DFT results

Task: estimate the DFT (LDA) result for orthorhombic Ni5Al [Cmmm].
Answer: total magnetic moment 1.20 μB/formula unit